First-principles data

Bi(0001) (R-3m)/ScN(100) (Fm-3m) junction by r2SCAN+rVV10 (remark: this method failed a lab check: work of separation) → W_sep 0.45 J/m^2
Pd(100) (Fm-3m)/ScPd3(100) (Pm-3m) junction, fit 4 by r2SCAN+rVV10 → W_sep 3.86 J/m^2, shortest interatomic distance across the interface 2.47 Å, contact potential difference Φ(Pd) − Φ(ScPd3) 1.02 eV
Ta2C(01-11) (P-3m1)/K2Te(111) (Fm-3m) junction by r2SCAN+rVV10 (remark: this method failed a lab check: work of separation) → W_sep 0.51 J/m^2
I4/mmm In(110) on Pnma Li3PO4(100) by r2SCAN+rVV10 (remark: this method failed a lab check: work of separation) → W_sep 0.38 J/m^2
CuSe2(010) (Pnnm)/TbHg(110) (Pm-3m) junction by r2SCAN+rVV10 → W_sep 3.22 J/m^2, shortest interatomic distance across the interface 2.69 Å, contact potential difference Φ(CuSe2) − Φ(TbHg) 1.52 eV
Mo(110) (Im-3m)/GaP(110) (F-43m) junction by r2SCAN+rVV10 (remark: this method failed a lab check: work of separation) → W_sep 3.01 J/m^2
BN(110) (F-43m)/CuGaS2(110) (I-42d) junction by r2SCAN+rVV10 → W_sep 0.98 J/m^2, shortest interatomic distance across the interface 1.98 Å, interfacial dipole 0.32 eV
Fm-3m Rh(111) on Fd-3m ZrMo2(111) by r2SCAN+rVV10 → W_sep 5.78 J/m^2, shortest interatomic distance across the interface 2.61 Å, contact potential difference Φ(Rh) − Φ(ZrMo2) 0.494 eV
Pnma Sb2Se3(100) on P-4m2 HgCdTe2(100) [zincblende (110)] by r2SCAN+rVV10 → W_sep 0.19 J/m^2, shortest interatomic distance across the interface 3.44 Å, interfacial dipole 0.10 eV
CuBr(110) (F-43m)/GaAs(110) (F-43m) junction by r2SCAN+rVV10 → W_sep 0.91 J/m^2, shortest interatomic distance across the interface 2.29 Å, interfacial dipole 0.13 eV
Ia-3 Gd2O3(110) on Pnma GdAlO3(001) by r2SCAN+rVV10 → W_sep 2.06 J/m^2, shortest interatomic distance across the interface 2.19 Å, interfacial dipole -2.26 eV
P63/mmc MoS2(0001) on Pnnm FeSe2(001) by r2SCAN+rVV10 → W_sep 0.335 J/m^2, shortest interatomic distance across the interface 3.17 Å, interfacial dipole 0.149 eV